[DFT-LDA] CsAuTeSe2 (space group C2/c): computed electronic band gap = 1.0 eV
[rev-vdW-DF2] cubic CoGeMnTi(110) slab (space group F-43m), slab thickness = 8.1 Å: work function φ = 4.6 eV
[HSE06 hybrid DFT] rhombohedral ErNaS2 (space group R-3m), valence-band holes: Seebeck coefficient (1e+18 cm⁻³ doping, 300 K) = 572 uV/K, Seebeck coefficient (1e+19 cm⁻³ doping, 300 K) = 375 uV/K, Seebeck coefficient (1e+20 cm⁻³ doping, 300 K) = 194 uV/K, Seebeck coefficient (1e+21 cm⁻³ doping, 300 K) = 84 uV/K
[DD-RSH-CAM] Ba2BiInSe5 (space group Cmc21), Ba vacancy, site 4a at 0 0.13 0.37 (remark: further charges may be stable): (4+/2+) transition level above the valence band = 0.16 eV, (4+/2+) transition level below the conduction band = 1.87 eV, (2+/2−) transition level above the valence band = 0.74 eV, (2+/2−) transition level below the conduction band = 1.29 eV
[r2SCAN+rVV10] CsMo6Te7 (space group R-3): single-crystal elastic constant C11 = 40.9 GPa, single-crystal elastic constant C12 = 24.4 GPa, single-crystal elastic constant C13 = 26.9 GPa, single-crystal elastic constant C33 = 102 GPa, single-crystal elastic constant C44 = 19.0 GPa, single-crystal elastic constant C14 = 5.3 GPa
[r2SCAN+rVV10] tetragonal BiP2Sr5 (space group I4/mcm): bulk elastic modulus = 37 GPa
[r2SCAN+rVV10 shifted to the HSE06 gap] triclinic C11H8BrNO3 (space group P-1): computed energy difference ΔE (absorption onset minus band gap) = 0.01 eV, photon energy hν at the 10 per micron onset of direct absorption = 2.96 eV, coefficient of direct absorption for 589 nm light = 0.00 per μm, photovoltaic efficiency limit of a 0.5 μm film from direct optical transitions = 8.1 %
[r2SCAN with HSE06 band edges] orthorhombic La2O6W (space group Pmn2_1), point defect Yb_{La}, 2a site at x = 0, y = 0.04, z = 0, growth conditions giving the lowest defect formation energy: E_form (E_F at midgap) = -0.04 eV